Computed values

V2MoO7 [P2_1] by r2SCAN+U+rVV10 (remark: the magnetic order is undecided) => magnetic moment 1.5 μB per formula unit
ScZr3N [Pm-3m] by PBEsol => magnetic moment 0.00 μB per formula unit
KLiCrCl6 [F-43m] by PBEsol (remark: another spin order may be lower) => magnetic moment 2.00 μB per formula unit
SmMn2Ge2 [I4/mmm] by PBEsol (remark: other calculations of this phase find no net moment) => magnetic moment 9.59 μB per formula unit
NbHSe2 [P6_3/mmc] by optB88-vdW => magnetic moment 0.00 μB per formula unit
RbPd2S3 [R-3m] by r2SCAN+rVV10 => magnetic moment 0.00 μB per formula unit
MnCr2Cl6 [P42/mmc] by r2SCAN+U (remark: the magnetic order is undecided) => magnetic moment 3.00 μB per formula unit
Ca3Co8Sb4 [Fm-3m] by PBE (remark: another spin order may be lower) => magnetic moment 7.8 μB per formula unit
Sc5Se4S [I4/m] by r²SCAN => magnetic moment 0.00 μB per formula unit
Pd16N [Im-3m] by r²SCAN (remark: the magnetic order is undecided) => magnetic moment 2.79 μB per formula unit
Pt4Zn11Al [P-42m] by r²SCAN => magnetic moment 0.00 μB per formula unit
copper indium disulfide (CuInS2) [P3m1] by r²SCAN => magnetic moment 0.00 μB per formula unit
SrV4O9 [P4/n] by r2SCAN+rVV10 => magnetic moment 0.00 μB per formula unit
AuRuTe4 [P2/m] by r²SCAN => magnetic moment 0.00 μB per formula unit
NaAc3GeTe3 [I4132] by r2SCAN+rVV10 => magnetic moment 0.00 μB per formula unit
KTaOCl4 [C2] by HSE06+D3 => magnetic moment 0.00 μB per formula unit
MnAl [P4/mmm] by r²SCAN (remark: other calculations of this phase find no net moment) => magnetic moment 3.24 μB per formula unit
Am2AsP [P4/mmm] by PBEsol+SOC (remark: another spin order may be lower) => magnetic moment 11.27 μB per formula unit
Fe3Co5 [Pmm2] by PBEsol (remark: another spin order may be lower) => magnetic moment 16.99 μB per formula unit
AuIn [P6_3/mmc] by r²SCAN => magnetic moment 0.00 μB per formula unit
CeRu2Si2 [I4/mmm] by vdW-DF2 => magnetic moment 0.96 μB per formula unit
MgWFe4 [F-43m] by r²SCAN => magnetic moment 7.8 μB per formula unit
Nb2O2F3 [C2/c] by PBE => magnetic moment 0.00 μB per formula unit
Be4P6N12Se [I-43m] by r²SCAN => magnetic moment 0.00 μB per formula unit
Fe2NiB3 [Cmcm] by r²SCAN (remark: another spin order may be lower) => magnetic moment 2.56 μB per formula unit
FeTa2Se6 [C2/m] by r2SCAN+rVV10 => magnetic moment 0.00 μB per formula unit
BaMnSc2S5 [Pbam] by r²SCAN => magnetic moment 0.00 μB per formula unit
K2Li2PaS4 [C2/m] by r²SCAN => magnetic moment 0.00 μB per formula unit
SrCuCrSe3 [Cmcm] by r²SCAN => magnetic moment 3.0 μB per formula unit
CaInSn2 [P4/mmm] by PBE => magnetic moment 0.00 μB per formula unit
Sr2IrSnO6 [P4/mmm] by PBEsol (remark: another spin order may be lower) => magnetic moment 0.53 μB per formula unit
FePtPdNi [R3m] by LAK (remark: another spin order may be lower) => magnetic moment 4.32 μB per formula unit